Calculated properties

With PBEsol, we obtain for NbCrBa2S6 in Fm-3m, no. 225 (remark: not the ground state) a volume of the unit cell (40 atoms) of 853.7 Å³ and a volume per atom of 21.34 Å³.
Calculations on RhFeSc2 in Fm-3m, no. 225 with r2SCAN yield a volume of the unit cell of 266.9 Å³ and a number of atoms in the cell of 16.
With r2SCAN+rVV10, we obtain for Hf2CsTe6 in Immm, no. 71 a volume of the unit cell of 597.8 Å³ and a number of formula units Z of 2.
With PBEsol, we obtain for Ni2PdCo2 in I4/mmm, no. 139 a volume of the unit cell of 113.5 Å³, a number of atoms in the cell of 10 and a volume per atom of 11.35 Å³.
With r2SCAN, we obtain for PdHfAs in P-62m, no. 189 a volume of the unit cell of 152.8 Å³ and a number of formula units Z of 3.
Calculations on Re3SiAs6 in I4/mmm with r2SCAN+rVV10 yield a volume of the unit cell (40 atoms) of 659.2 Å³ and a volume per atom of 16.48 Å³.
With PBEsol, we obtain for In7NAs3P3 in R3m, no. 160 a volume of the unit cell (hexagonal axes) of 1053 Å³, a number of atoms in the cell of 42 and a volume per atom of 25.08 Å³.
With SevenNet-l3i5 (machine-learned potential), we obtain for NbTiO4 in P-42_1m, no. 113 a volume of the unit cell of 138.5 Å³ and a number of atoms in the cell of 12.
With SCAN, we obtain for Ruddlesden-Popper Zr2Ba3S7 in P4_2/mnm, no. 136 a volume of the unit cell of 1290 Å³ and a number of atoms in the cell of 48.
With r2SCAN, we obtain for Pd3Sr2Sb2 in C2/m, no. 12 a volume of the unit cell (14 atoms) of 337.3 Å³.
With SevenNet-0 (machine-learned potential), we obtain for HfNbWC2 in R3m a volume of the unit cell (hexagonal axes, 15 atoms) of 200.7 Å³.
With r2SCAN, we obtain for V2W3Sn in Cmmm a volume of the unit cell of 188.0 Å³ and a number of atoms in the cell of 12.
Calculations on RuTiBa2O6 in Fm-3m, no. 225 with PBEsol yield a volume of the unit cell of 500.1 Å³ and a number of atoms in the cell of 40.
With r2SCAN, we obtain for CrNi2Ag in P4/mmm a volume of the unit cell (Z = 1) of 49.12 Å³.
Calculations on Te8IBr in P1 with r2SCAN+rVV10 yield a volume of the unit cell of 360.3 Å³ and a number of formula units Z of 1.
Calculations on MgCdTe2 in P-4m2 with revPBE yield a volume of the unit cell of 146.9 Å³ and a number of atoms in the cell of 4.
Calculations on Ga4ZnIr in I4/mcm, no. 140 with r2SCAN yield a volume of the unit cell of 393.6 Å³ and a number of formula units Z of 4.
Calculations on Os2Hf3Sb2 in I4/mmm, no. 139 with r2SCAN yield a volume of the unit cell (14 atoms) of 302.8 Å³.
With vdW-DF3-opt2, we obtain for BaSbAs2 in C2/m, no. 12 a volume of the unit cell of 473.2 Å³ and a number of formula units Z of 4.
With r2SCAN+D4, we obtain for CdGe2I6 in P-31m a volume of the unit cell (Z = 1) of 328.0 Å³.
With r2SCAN, we obtain for Co2IrHf2 in P4/mbm, no. 127 a volume of the unit cell of 150.3 Å³ and a number of formula units Z of 2.
Calculations on V2AlC MAX phase in P63/mmc with PET-OMAD-S (machine-learned potential) yield a volume of the unit cell of 93.36 Å³, a number of atoms in the cell of 8 and a volume per atom of 11.67 Å³.
Calculations on SiSBr2 in C2/m, no. 12 with rVV10 yield a volume of the unit cell of 424.8 Å³ and a number of atoms in the cell of 16.
With BEEF-vdW, we obtain for cubic K2CsSb a volume of the unit cell (Z = 4) of 697.3 Å³ and a volume per atom of 43.58 Å³.
Calculations on NbCuO3 in C2/m, no. 12 with HSE06 yield a volume of the unit cell of 561.4 Å³, a number of atoms in the cell of 40 and a volume per atom of 14.04 Å³.
Calculations on LaRbSe2 in R-3m, no. 166 with PBEsol yield a volume of the unit cell (hexagonal axes, Z = 3) of 396.0 Å³ and a volume per atom of 33.00 Å³.
With r2SCAN, we obtain for La2CoIrO6 in P21/c a volume of the unit cell of 249.0 Å³ and a number of atoms in the cell of 20.
Calculations on Ta3WS7Se in P3m1, no. 156 with PBE+D3(BJ) yield a volume of the unit cell of 225.9 Å³ and a number of atoms in the cell of 12.
With HSE06, we obtain for Ga2Y2Se in C2/m, no. 12 a volume of the unit cell of 223.0 Å³, a number of formula units Z of 2 and a volume per atom of 22.30 Å³.
With BEEF-vdW, we obtain for HfTiNbTe6 in Cm a volume of the unit cell (Z = 2) of 545.8 Å³ and a volume per atom of 30.32 Å³.
Calculations on AlCuTe2 in I-42d, no. 122 with r2SCAN+D3(BJ)-ATM yield a volume of the unit cell (16 atoms) of 432.4 Å³.
Calculations on Zn2CuMn in P4/mmm, no. 123 with r2SCAN yield a volume of the unit cell (Z = 1) of 53.68 Å³.